Simulation summary

Calculations on Y5Zn2Te2 (space group Cmcm) with r2SCAN+rVV10 yield a ρλ product along the least favorable axis of 116 ×10⁻¹⁶ Ω m² and a transport spin polarisation of 22 %.